First-principles data

Be₃MnAu₃Cd intermetallic (space group R3) by DFT-PBE => M_tot 0.00 μB per formula unit
Sr₂Ca₂Ge₂S₃ (space group R3̄m) by r2SCAN+rVV10 => M_tot 0.00 μB per formula unit
2H-WTe2 (space group P63/mmc) by r2SCAN+D4 => M_tot 0.00 μB per formula unit
CrVMoO7 (space group P-1) by DFT-r2SCAN => M_tot 0.00 μB per formula unit
FePt₄Pd₄ intermetallic (space group I4/mmm) by DFT-PBEsol => M_tot 5.31 μB per formula unit
Hf₃O₅(O₂) (space group P2₁/m) by r2SCAN+rVV10 => M_tot 0.00 μB per formula unit
gold ruthenium oxide (AuRuO₂) (space group Cmc2₁) by DFT-r2SCAN => M_tot 0.00 μB per formula unit
La₂Ir₂Zn intermetallic (space group Immm) by DFT-r2SCAN => M_tot 0.00 μB per formula unit
half-Heusler ThNiSn by DFT-r2SCAN => M_tot 0.00 μB per formula unit
BaGeF4 (space group Aem2) by r2SCAN+rVV10 => M_tot 0.00 μB per formula unit
samarium ruthenium phosphide (SmRu₂P₂) (space group I4/mmm) by DFT-r2SCAN (remark: 4f moments left out) => M_tot 0.00 μB per formula unit
As₇Te₇Cl₆F (space group R3) by r2SCAN+rVV10 => M_tot 0.00 μB per formula unit